Calculated properties

r2SCAN+rVV10 shifted to the HSE06 gap run on Na₄HgSb₂ [#166] finished: refractive index perpendicular to the c axis at 589 nm = 2.61, n (E ∥ c, λ = 589 nm) = 4.62
r2SCAN shifted to the HSE06 gap run on Cs₂AgPtO₄ [#38] finished: refractive index at 589 nm for light polarized along a = 5.13, refractive index n along [010] at λ = 589 nm = 1.71, n (E ∥ c, λ = 589 nm) = 2.59
r2SCAN shifted to the HSE06 gap run on Ac(SO₄)F [#12] finished: refractive index n along [010] at λ = 589 nm = 1.57, refractive index at 589 nm in a direction 42° from the a axis = 1.59, principal refractive index at 589 nm (axis inclined 28° to c) = 1.60
r2SCAN+rVV10 shifted to the HSE06 gap run on C₆H₆N₄O₈ [#2] finished: principal refractive index at 589 nm (axis inclined 50° to c) = 1.65, refractive index at 589 nm in a direction 48° from the a axis = 1.75, refractive index for 589 nm light polarised at an angle of 42° to the b-axis = 1.79